We ran r2SCAN+U and HSE06 on NbV3O8 in #8 and found that its C11 is 252 GPa, its C12 is 112 GPa, its C13 is 128 GPa, its C22 is 305 GPa, its C23 is 101 GPa and its C33 is 264 GPa.
We ran r²SCAN on ordered Mg0.5Zn1.5RhSi in #156 and found that its C11 is 275 GPa, its C12 is 147 GPa, its C13 is 51.2 GPa, its C33 is 207 GPa, its C44 is 61.0 GPa and its C14 is -5.0 GPa.
When BaZnV2O7 in P21/c is calculated with r²SCAN, the C44 is 19.2 GPa, the C55 is 18.9 GPa, the C66 is 18.6 GPa, the C15 is -0.5 GPa, the C25 is -4.7 GPa and the C35 is 6.7 GPa.
When La2RuB10 in Pbam is calculated with r²SCAN, the C11 is 381 GPa, the C12 is 132 GPa, the C13 is 51.0 GPa, the C22 is 380 GPa, the C23 is 53.1 GPa and the C33 is 443 GPa.
When Ti2TaP in #63 is calculated with r²SCAN, the C11 is 294 GPa, the C12 is 97.0 GPa, the C13 is 142 GPa, the C22 is 330 GPa, the C23 is 125 GPa and the C33 is 286 GPa.
When Ca2IrGa in R3m is calculated with r2SCAN+rVV10, the C11 is 86.1 GPa, the C12 is 60.9 GPa, the C13 is 18.9 GPa, the C33 is 25.5 GPa, the C44 is 8.7 GPa and the C14 is 3.9 GPa.
We ran r²SCAN on LaRu2IrB2 in Cmmm and found that its C44 is 89.9 GPa, its C55 is 114 GPa and its C66 is 130 GPa.
We ran r2SCAN+rVV10 on Bi9Sb in #8 and found that its C46 is -3.5 GPa.
We ran r²SCAN on TaPd4Au4 in I4/mmm and found that its C11 is 223 GPa, its C12 is 133 GPa, its C13 is 162 GPa, its C33 is 245 GPa, its C44 is 77.3 GPa and its C66 is 47.2 GPa.
When ordered Sn0.5Ge0.5Te0.5Se0.5 in #160 is calculated with r2SCAN+rVV10, the C11 is 58.3 GPa, the C12 is 20.0 GPa, the C13 is 15.8 GPa, the C33 is 20.7 GPa, the C44 is 10.2 GPa and the C14 is -6.2 GPa.
We ran r²SCAN on Y2Pd3CuSi4 in P-4m2 and found that its C11 is 214 GPa, its C12 is 74.8 GPa, its C13 is 118 GPa, its C33 is 198 GPa, its C44 is 54.9 GPa and its C66 is 42.6 GPa.
We ran r2SCAN+rVV10 on BaAu2InS4 in #23 and found that its C44 is 15.8 GPa, its C55 is 17.1 GPa and its C66 is 6.3 GPa.